DFT results

1. TmCoSi in Pnma: DFT (r2SCAN) (remark: The state that began with all its spins parallel has moments of quite other sizes, and lies 23 meV per spin above this order in r2SCAN, which is far less than in the model. So its spins don't follow the model, and none of these values can be relied on) mean spins with what they induce (Co) 0.66 μB
2. Ag2SnSeS2 in Cmc2_1, hole-type charge carriers: HSE06+SOC Seebeck coefficient at 300 K (doping 1e+18 per cm³) 575 μV/K, Seebeck coefficient at 300 K (doping 1e+19 per cm³) 379 μV/K, Seebeck coefficient at 300 K (doping 1e+20 per cm³) 196 μV/K, Seebeck coefficient at 300 K (doping 1e+21 per cm³) 72 μV/K